Simulation summary

We ran r2SCAN with HSE06 band edges on Cl on O's site in CaMg3(CO3)4 (R32) (site 9e at 0.86 0 0.5) and found that its FWHM at 300 K of the luminescence from hole capture by a centre of charge 0 is 1.10 eV. We ran r2SCAN on antiperovskite Mn₃AgN (110) (terminated by a half layer of MnAgN over 2 Mn) and found that its surface energy γ is 1.8 J m-2. We ran r2SCAN+rVV10 with HSE06 band edges on Ta on the Th site (TaTh) in ThCl$_{4}$ (thorium tetrachloride) (I4$_{1}$/amd, tetragonal) (under the most favorable growth conditions for the defect) and found that its ΔH$_{f}$ (E$_{F}$ = E$_{VBM}$ + E$_{g}$/2) is 1.67 eV. When LaCo$_{4}$ (I4/mmm, tetragonal) is calculated with r2SCAN + spin-orbit coupling, the total spin magnetisation (μ₀M_spin) is 0.96 T.